Simulation summary

Compound; Symmetry; System; Method; Direction-averaged hole mass from HSE06 [mₑ]
InGeSe; R3̄m, rhombohedral; carriers: both; HSE06 with spin-orbit coupling where it matters, averaged at 300 K, over all directions; 0.22